DFT results

At the r2SCAN+rVV10 level, Zr3GeO8(001) (I-42m)/Mo(100) (Im-3m) (remark: this method missed its lab check) shows a bulk static dielectric constant of the film material along the film normal of 15.7 and a bulk-crystal electronic permittivity of the film material in the film's out-of-plane direction of 4.56.

At the r2SCAN+rVV10 level, HfO2(011) (Pbca)/Ti(0001) (P63/mmc) (remark: this method missed its lab check) shows a bulk static dielectric constant of the film material along the film normal of 19.6 and a bulk-crystal electronic permittivity of the film material in the film's out-of-plane direction of 4.79.